First-principles data

Task: estimate the PET-MAD-S 1.6 (machine-learned potential) result for CMo<sub>2</sub> in P-3m1, no. 164.
Answer: unit cell volume 37.69 Å³, number of atoms in the cell 3 and volume per atom 12.56 Å³

Task: estimate the DFT (r2SCAN) result for Sc4PdNi3 in R-3m.
Answer: cell volume V (hexagonal axes, Z = 3) 390.0 Å³ and volume per atom 16.25 Å³

Q: What does DFT (r2SCAN) give for La<sub>3</sub>NbO<sub>7</sub> in Cmcm, no. 63?
A: The unit-cell volume (44 atoms) is 657.2 Å³.

Q: What does DFT (PBEsol) give for Sn<sub>3</sub>AsTe<sub>2</sub> in P-3m1, no. 164?
A: The unit-cell volume (Z = 1) is 168.2 Å³ and the volume per atom is 28.04 Å³.

Task: estimate the DFT (PBE) result for Rb4EuSi2Se6 in C2.
Answer: unit cell volume 867.4 Å³ and number of atoms in the cell 26

Task: estimate the DFT (r2SCAN) result for olivine-type Mn<sub>2</sub>SiSe<sub>4</sub>.
Answer: volume of the conventional unit cell 642.6 Å³, number of formula units Z 4 and volume per atom 22.95 Å³

Q: What does MACE-MPA-0 (machine-learned potential) give for IrNi<sub>2</sub>Cu in I4/mmm, no. 139?
A: The unit cell volume is 389.7 Å³, the number of formula units Z is 8 and the volume per atom is 12.18 Å³.

Q: What does HSEsol give for CsBPO<sub>4</sub>F in P2<sub>1</sub>3, no. 198?
A: The unit cell volume (Z = 4) is 455.4 Å³ and the volume per atom is 14.23 Å³.

Q: What does DFT (r2SCAN) give for TiAg<sub>5</sub>Hg in P4mm, no. 99?
A: The cell volume is 1238 Å³ and the number of formula units Z is 10.

Q: What does DFT (r2SCAN) give for In<sub>5</sub>GaAsSb<sub>5</sub> in Cm, no. 8?
A: The conventional cell volume is 792.5 Å³, the number of atoms in the cell is 24 and the volume per atom is 33.02 Å³.

Task: estimate the HSEsol result for BaNiGe2 in P21/m.
Answer: conventional cell volume (Z = 2) 166.6 Å³ and volume per atom 20.82 Å³

Q: What does DFT (r2SCAN) give for Sr<sub>2</sub>Sb<sub>2</sub>O<sub>2</sub>S<sub>3</sub> in C2, no. 5?
A: The volume of the conventional unit cell (Z = 2) is 401.8 Å³ and the volume per atom is 22.32 Å³.

Q: What does DFT (r2SCAN) give for Ti<sub>4</sub>GeC<sub>5</sub> in P3m1, no. 156?
A: The cell volume V is 105.9 Å³, the number of atoms in the cell is 10 and the volume per atom is 10.59 Å³.

Task: estimate the vdW-DF3-opt2 result for Pd<sub>2</sub>AgZn<sub>6</sub> in P-62m, no. 189.
Answer: conventional cell volume 132.0 Å³ and number of atoms in the cell 9

Task: estimate the DFT (PBE) result for Mg2GeZnO4 in Amm2.
Answer: unit-cell volume (16 atoms) 222.9 Å³

Task: estimate the vdW-DF3-opt1 result for Tl<sub>2</sub>Li<sub>2</sub>SeTe in P4mm, no. 99.
Answer: unit cell volume 152.5 Å³ and number of formula units Z 1

Q: What does DFT (r2SCAN) give for Mg2Pd3Zn2 in Cmmm?
A: The unit cell volume is 216.9 Å³ and the number of formula units Z is 2.

Task: estimate the PET-OMat-S (machine-learned potential) result for Ta<sub>3</sub>Co<sub>7</sub>MoAl in P3m1, no. 156.
Answer: unit cell volume (12 atoms) 155.7 Å³

Q: What does DFT (PBEsol) give for SbGaAlP3 in Imm2?
A: The unit cell volume is 277.2 Å³ and the number of atoms in the cell is 12.

Task: estimate the r2SCAN+rVV10 result for Y<sub>8</sub>SnSb<sub>5</sub> in I-4, no. 82.
Answer: unit cell volume 779.2 Å³ and number of atoms in the cell 28

Q: What does DFT (r2SCAN) give for Re<sub>6</sub>OsPt in P-6m2, no. 187?
A: The conventional cell volume is 116.7 Å³ and the number of formula units Z is 1.

Task: estimate the DFT (r2SCAN) result for Na<sub>6</sub>CuIn<sub>7</sub>Se<sub>14</sub> in R3, no. 146.
Answer: cell volume (hexagonal axes, 84 atoms) 2008 Å³ and volume per atom 23.90 Å³

Q: What does rev-vdW-DF2 give for ScB3N4 in C2/m?
A: The unit cell volume is 320.3 Å³ and the number of formula units Z is 4.

Q: What does DFT (PBEsol) give for In<sub>3</sub>Al<sub>2</sub>N<sub>2</sub>Sb<sub>3</sub> in R3m, no. 160?
A: The unit cell volume (hexagonal axes, 30 atoms) is 714.9 Å³.